wurtz-stannite Ag2CdSnS4; r2SCAN+SOC (remark: The undoped crystal's own electrons and holes change the coefficient by 10 μV/K or more up to 10¹⁹ per cm³ at 900 K, and the second set's often at heavier doping and lower temperature too. Those values hang on the gap, and on giving electrons and holes the same relaxation time. r2SCAN usually makes a gap too narrow. HSE06 gives these bands a gap of 1.41 eV); conductivity-to-relaxation-time ratio (undoped, a direction, 600 K) 0.0035 ×10¹⁸ per Ω m s; conductivity-to-relaxation-time ratio (undoped, a direction, 900 K) 0.071 ×10¹⁸ per Ω m s; intrinsic electrical conductivity in the b direction divided by the relaxation time at 600 K 0.0026 ×10¹⁸ per Ω m s; intrinsic electrical conductivity in the b direction divided by the relaxation time at 900 K 0.055 ×10¹⁸ per Ω m s; σcc/τ at zero doping and T = 600 K 0.0030 ×10¹⁸ per Ω m s; σcc/τ at zero doping and T = 900 K 0.064 ×10¹⁸ per Ω m s
CsAgHfTe2Se (P2_1/m); r2SCAN+rVV10; energy above the convex hull 0.0 meV/atom; crystal binding energy relative to isolated atoms 4.14 eV per atom; crystallographic density Dx 6.68 g/cc; SOC-corrected formation energy -1.073 eV per atom
CuRh2Se4 (Fd-3m); PBEsol+DMFT at 600 K with a fixed double counting; relative DMFT spectral weight of the magnetic ions at the poorer gap edge (taken as 0 for no gap or a gap set by a wide band) 0.00 %
Mg9Si5 (R-3c); r²SCAN; real part of the dielectric function at 633 nm 16; Im(ε) at 633 nm 44
KSb2 (C2/m), electrons; HSE06+SOC; thermoelectric power (TEP) at 600 K with doping of 1e+18 per cubic centimetre -442 μV K⁻¹; thermoelectric power (TEP) at 600 K with doping of 1e+19 per cubic centimetre -261 μV K⁻¹; thermoelectric power (TEP) at 600 K with doping of 1e+20 per cubic centimetre -135 μV K⁻¹; thermoelectric power (TEP) at 600 K with doping of 1e+21 per cubic centimetre -58 μV K⁻¹
CoCu7 (Fm-3m); r²SCAN; N(EF) 0.31 per eV per atom
Cu2Nb4O11 (P21), temperature: 300; HSE06; c-axis lattice thermal conductivity at 300 K from the Boltzmann transport equation with HSE06 2.62 W/(m K)
IrPTe (Pca21), (010) surface, 12.1 Å film; SCAN+rVV10; surface ionization potential 5.20 eV
Rb4KPu3O12 (Im-3m); HSE06; computed band gap Eg 2.22 eV
Hf5Zn3 (P4/mmm); WC; density of states within about 0.2 eV of the Fermi energy 0.676 states/eV per atom
Ca3Ag2Au4 (C2/m); r²SCAN; interband imaginary permittivity ε″ at 0.5 eV 47; interband imaginary permittivity ε″ at 0.75 eV 21; interband imaginary permittivity ε″ at 1 eV 11; interband imaginary permittivity ε″ at 1.25 eV 14; interband imaginary permittivity ε″ at 1.5 eV 15; interband imaginary permittivity ε″ at 2 eV 12
non-crystalline Hf0.9Ba0.1O1.9; r²SCAN (remark: a learned potential made the glass); zero-frequency dielectric constant 16.744
Ag2ZnSnTe2S2 (Fmm2); r2SCAN+SOC (remark: The undoped crystal's own electrons and holes change the coefficient by 10 μV/K or more up to 10²⁰ per cm³ at 300 K, up to 10²⁰ at 600 K and up to 10²⁰ at 900 K, and the second set's often at heavier doping and lower temperature too. Those values hang on the overlap, and on giving electrons and holes the same relaxation time. r2SCAN can close a real gap. HSE06 gives these bands a gap of 0.24 eV); undoped Seebeck coefficient at 300 K 15 μV K⁻¹; undoped Seebeck coefficient at 600 K 10 μV K⁻¹; undoped Seebeck coefficient at 900 K 8 μV K⁻¹
Pb3Sn2HgTe6 (Pm), neutral H_i, supercell of 24 atoms; MS-PBEl; density of states within about 0.4 eV of the Fermi energy 0.225 states/eV per atom
La6Co2Pt (P-31m); HSE06; computed band gap Eg 0.00 eV
CdMoF6 (R-3); r2SCAN+U; effective DOS Nv (T = 300 K) 1.2e+21 per cm³; energy separation to the next valence band of the same spin 0.00 eV; depth of the opposite-spin valence-band top below the VBM 2.66 eV